Compound & Symmetry & System & Theory & Remark & Result \\
\hline
ordered Hf₀.₁₂₅Ti₀.₈₇₅N & Fm3̄m, cubic & - & r2SCAN meta-GGA & - & atomic volume 9.8 Å³ per atom \\
Rb₂LuScS₄ & P3̄m1, trigonal & calculated at 300 K & r2SCAN+rVV10 & - & median group velocity vg of the heat carriers in the most thermally resistive direction 1.7 km s⁻¹; median τ of heat-carrying phonons along the direction of lowest κ 23 ps \\
Sc₂NbCo₅B₂ & P4/mbm, tetragonal & - & r2SCAN meta-GGA & - & magnetic moment at the Sc site -0.18 μB; magnetic moment at the Nb site -0.08 μB; magnetic moment at the B site -0.05 μB \\
cubic perovskite strontium metasilicate & - & P_Si & r2SCAN with HSE06 band edges & - & ZPL energy for hole capture by the -1 charge state 3.61 eV; relaxation energy E_rel (hole capture, initial charge -1) 1.47 eV; average phonon energy ⟨ħω⟩ for hole trapping at a defect of charge -1 91 meV; lower limit of the Huang-Rhys parameter for hole capture at q = -1 16.1; classical energy barrier for hole capture by multiphonon emission at charge -1 0.77 eV; emission peak energy for radiative hole capture in charge state -1 2.14 eV \\
Ti2AlN & P63/mmc & +2.25% shear strain between [0001] and [11-20] & r2SCAN meta-GGA & - & mean nearest-neighbour (NN) spacing 2.247 angstrom; smallest first-neighbour distance of nitrogen 2.065 angstrom; first-shell N bond distance (max.) 2.088 angstrom \\
amorphous Ge17Sb8Te75 & - & - & r2SCAN with HSE06's shift & a learned potential made the glass & refractive index at 1550 nm 4.624 \\
Ba₄BiAsO₈ & Cmmm, orthorhombic & -1.5% uniaxial strain parallel to [100] & DFT (PBEsol) & without LO-TO splitting & highest optical phonon frequency at Γ 665 cm^-1 \\
Mg14ZnCoO16 & P4/mmm & - & r2SCAN meta-GGA & - & mean-field ordering temperature 179 K; Weiss constant θ -169 K; spin wave (SW) bandwidth WSW 32 meV; spin-wave velocity vsw (maximum) 21 km s⁻¹; minimum magnon velocity v_min 0.44 km s⁻¹ \\